Formula  Symmetry  Case  Theory  Result
(101) alpha-FeSi2 surface  -  7.1 Å thick film  r2SCAN  mean distance to the nearest neighbour 2.268 Å; distance between the film's outermost nuclei 5.624 Å; shortest distance between two atoms 2.233 Å
CaRhGeSi2  I4mm  (100) surface, 6.2 Å film  r2SCAN  mean distance to the nearest neighbour 2.518 Å; distance between the film's outermost nuclei 4.231 Å; shortest distance between two atoms 2.288 Å
V2AlC  R-3m  on the lattice of Ti2AlC  r2SCAN  mean distance to the nearest neighbour 2.286 Å; mean distance from the V site to its 3 nearest neighbours 2.062 Å
ZrRh2Li  P4/mmm, No. 123  +1.2% [110]/[001] shear strain  r2SCAN  mean distance to the nearest neighbour 2.692 Å; shortest distance from Zr to its first shell of neighbours 2.692 Å; longest distance from Zr to its first shell of neighbours 2.944 Å
YScZnIn  F-43m  (110) surface, 7.5 Å film  r2SCAN  mean distance to the nearest neighbour 3.030 Å; distance between the film's outermost nuclei 5.348 Å; shortest distance between two atoms 2.973 Å
Mg2Er  P63/mmc  (10-10) surface, 5.3 Å film  PBEsol  mean distance to the nearest neighbour 3.114 Å; distance between the film's outermost nuclei 3.794 Å; shortest distance between two atoms 2.929 Å
(100) LaRuPdSi2 surface  I-4m2, No. 119  8.2 Å thick film  r2SCAN  mean distance to the nearest neighbour 2.494 Å; distance between the film's outermost nuclei 6.751 Å; shortest distance between two atoms 2.324 Å
Nb4Al3  I4/mmm  +3% biaxial strain in the (001) plane, other dimensions held  r2SCAN  mean distance to the nearest neighbour 2.845 Å; shortest distance from Nb to its first shell of neighbours 2.828 Å; longest distance from Nb to its first shell of neighbours 3.534 Å
(100) Ni5Ga2Si surface  I4/mmm, No. 139  3.6 Å thick film  r2SCAN  mean distance to the nearest neighbour 2.337 Å; distance between the film's outermost nuclei 2.359 Å; shortest distance between two atoms 2.250 Å
(0001) Rh3Ga2Al2 surface  R-3m, No. 166  6.7 Å thick film  r2SCAN  mean distance to the nearest neighbour 2.533 Å; distance between the film's outermost nuclei 5.099 Å; shortest distance between two atoms 2.520 Å
(110) Zr4ZnIn surface  C2/m, No. 12  14.5 Å thick film  r2SCAN  mean distance to the nearest neighbour 2.894 Å; distance between the film's outermost nuclei 12.28 Å; shortest distance between two atoms 2.820 Å
Co3B  Pnma  (100) surface, 5.1 Å film  r2SCAN  mean distance to the nearest neighbour 1.999 Å; distance between the film's outermost nuclei 4.469 Å; shortest distance between two atoms 1.938 Å
TaNbVW  -  slab cut parallel to the (110) plane, approximately 11 Å thick, with Ti on the outermost Nb sites  PBEsol  mean distance to the nearest neighbour 2.667 Å; height between the outermost atoms 8.819 Å; distance from a replaced site to the nearest atom of the rest of the film 2.656 Å
ZrSi2CGe2  Imm2  +3% biaxial strain in the (100) plane, other dimensions held  r2SCAN  mean distance to the nearest neighbour 2.225 Å; shortest distance from Ge to its first shell of neighbours 2.444 Å; longest distance from Ge to its first shell of neighbours 2.546 Å
(001) AuAlS2 surface  C2/c, No. 15  8.8 Å thick film  HSE06  mean distance to the nearest neighbour 2.303 Å; distance between the film's outermost nuclei 7.416 Å; shortest distance between two atoms 2.268 Å
FeF2  -  slab cut parallel to the (001) plane, approximately 10 Å thick, with Br on the outermost F sites  PBEsol  mean distance to the nearest neighbour 2.086 Å; height between the outermost atoms 9.889 Å; distance from a replaced site to the nearest atom of the rest of the film 2.424 Å
TaNbN  Cm, No. 8  +1.5% equibiaxial strain in (001), other strain components zero  r2SCAN  mean distance to the nearest neighbour 2.172 Å; shortest distance from Ta to its first shell of neighbours 2.159 Å; longest distance from Ta to its first shell of neighbours 2.181 Å
(001) PbO2 surface  C2/m, No. 12  8.4 Å thick film  r2SCAN  mean distance to the nearest neighbour 2.135 Å; distance between the film's outermost nuclei 7.231 Å; shortest distance between two atoms 2.094 Å
rock-salt InAs  Fm-3m  -4.5% uniaxial strain along [110], other dimensions held  r2SCAN  mean distance to the nearest neighbour 2.778 Å; shortest distance from As to its first shell of neighbours 2.778 Å; longest distance from As to its first shell of neighbours 2.842 Å
Ti2PtAl3  P6_3/mmc, No. 194  +3% equibiaxial strain in (0001), other strain components zero  PBEsol  mean distance to the nearest neighbour 2.658 Å; shortest distance from Pt to its first shell of neighbours 2.552 Å; longest distance from Pt to its first shell of neighbours 2.552 Å
(11-20) NbAu2 surface  P6/mmm, No. 191  11.6 Å thick film  r2SCAN  mean distance to the nearest neighbour 2.711 Å; distance between the film's outermost nuclei 9.558 Å; shortest distance between two atoms 2.652 Å
CsKNa2Cd4P4  I4mm, No. 107  in the CsKNa2Mg4P4 lattice  r2SCAN  mean distance to the nearest neighbour 2.884 Å; mean distance from the Cd site to its 4 nearest neighbours 2.712 Å
Ga2NP  R3m  +3% biaxial strain in the (0001) plane, other dimensions held  r2SCAN  mean distance to the nearest neighbour 2.106 Å; shortest distance from P to its first shell of neighbours 2.286 Å; longest distance from P to its first shell of neighbours 2.367 Å
(11-20) La2CoSi surface  R3m, No. 160  10.1 Å thick film  r2SCAN  mean distance to the nearest neighbour 2.538 Å; distance between the film's outermost nuclei 8.559 Å; shortest distance between two atoms 2.267 Å
ZnIn2Se4  R3m, No. 160  in the ZnIn2S4 lattice  r2SCAN+D3(BJ)  mean distance to the nearest neighbour 2.465 Å; mean distance from the Se site to its first shell of neighbours 2.538 Å
Ag3O4  -  (010) film, about 9 Å thick, with S for the outermost O  PBEsol  mean distance to the nearest neighbour 2.066 Å; height between the outermost atoms 8.687 Å; distance from a replaced site to the nearest atom of the rest of the film 2.281 Å
BaCoSe2O8  R-3, No. 148  spiral order, spins rotating in 120° steps  PBEsol  mean distance to the nearest neighbour 1.805 Å
InGa4As5  I-4m2, No. 119  in the InGa4P5 lattice  r2SCAN  mean distance to the nearest neighbour 2.385 Å; mean distance from the As site to its 4 nearest neighbours 2.401 Å
(10-10) CrRh5 surface  P-62m, No. 189  8.0 Å thick film  r2SCAN  mean distance to the nearest neighbour 2.559 Å; distance between the film's outermost nuclei 6.561 Å; shortest distance between two atoms 2.542 Å
(100) Ba2MgS2I2 surface  I4/mmm, No. 139  9.9 Å thick film  HSE06  mean distance to the nearest neighbour 2.906 Å; distance between the film's outermost nuclei 8.345 Å; shortest distance between two atoms 2.424 Å
NbCr6Mo  P4/mmm, No. 123  +3.38% [100]/[001] shear strain  r2SCAN  mean distance to the nearest neighbour 2.496 Å; shortest distance from Mo to its first shell of neighbours 2.500 Å; longest distance from Mo to its first shell of neighbours 2.559 Å
TaTi2C  Cmmm, No. 65  in the HfTi2C lattice  r2SCAN  mean distance to the nearest neighbour 2.150 Å; mean distance from the Ta site to its 2 nearest neighbours 2.303 Å